Computed values

- Nb$_{12}$VAl$_3$ (Pmmm, no. 47): r2SCAN meta-GGA magnetic moment 0.05 μB/atom